First-principles data

r²SCAN+U predicts that YVSbO6 [Cc] has a mean net atomic charge of Y from Bader analysis of 2.35 e, a mean net atomic charge of V from Bader analysis of 2.24 e, a mean net atomic charge of Sb from Bader analysis of 3.06 e and a mean net atomic charge of O from Bader analysis of -1.28 e.
DFT-r2SCAN predicts that orthorhombic Mg-In compound Mg13In3 [Amm2] has a mean net atomic charge of In from Bader analysis of -1.89 e.